{"compound": "Rb6H2ICl3", "space_group": "C2/m", "method": "r2SCAN+rVV10", "formation energy [eV atom⁻¹]": -1.47}
{"compound": "Mo3N2", "space_group": "C2/m", "method": "r2SCAN", "crystallographic density Dx [g/cm3]": 9.38, "energy relative to the most stable decomposition products [meV/atom]": 39, "atomisation energy per atom [eV atom⁻¹]": 5.69, "DOS at EF [per eV per atom]": 0.22}
{"compound": "AcCuSb2", "space_group": "P4/nmm", "method": "r2SCAN+rVV10", "DOS at EF with SOC [per eV per atom]": 0.29}
{"compound": "copper manganese arsenide (MnCuAs)", "space_group": "Pnma", "system": "(100) facet, terminated by Mn over Cu", "method": "r2SCAN", "Mn surface-atom displacement along the outward normal, referenced to the slab center [Å]": -0.43}
{"compound": "zirconium trisulfide (ZrS3)", "space_group": "P2_1/m", "system": "mobile electrons", "method": "r2SCAN+SOC", "maximum power factor divided by relaxation time at room temperature [×10¹⁰ W/(m K² s)]": 7.0, "maximum power factor divided by relaxation time at 600 K [×10¹⁰ W/(m K² s)]": 16, "maximum power factor divided by relaxation time at 900 K [×10¹⁰ W/(m K² s)]": 39}
{"compound": "Si(110)/ScAlN2(110) [wurtzite (10-10)] heterojunction, lattice match 2", "method": "r2SCAN+rVV10 with HSE06 band edges", "valence band step from ScAlN2 to Si [eV]": 1.91, "conduction band step from ScAlN2 to Si [eV]": -1.18}
{"compound": "ZrNiAl", "space_group": "P-62m", "system": "(11-21) facet, terminated by NiAl over Zr", "method": "r2SCAN", "work function [eV]": 4.39}
{"compound": "melt-quenched amorphous GeSe", "method": "r2SCAN+rVV10", "remark": "a learned potential made the glass", "mass density ρm [g/cm3]": 4.78}
{"compound": "NiReF6", "space_group": "R-3", "method": "r2SCAN+U", "effective hole mass parallel to the ab plane [m₀]": 30, "c-axis hole effective mass [m₀]": 17}
{"compound": "Zr2Co2Li", "space_group": "Immm", "system": "-2% uniaxial strain along [010]", "method": "PET-OMat-S (machine-learned potential)", "average volume per atom [Å^3/atom]": 15.6}
{"compound": "Mo0.75W0.25Te2 on PtS2", "method": "HSE06 with r2SCAN's spin-orbit shift", "calculated band gap of PtS2 [eV]": 2.62, "calculated band gap of Mo0.75W0.25Te2 [eV]": 1.33}
{"compound": "Pr2BiO2", "space_group": "I4/mmm", "method": "r2SCAN", "unscreened Drude plasma frequency ħω_p [eV]": 4.28, "lowest principal unscreened plasma frequency [eV]": 0.19, "first (lowest) plasmon energy [eV]": 2.11, "optical transparency window width ΔE above the plasmon [eV]": 0.49, "solar energy absorption of an opaque layer [%]": 50, "daylight transmission at 10 nm thickness [%]": 94}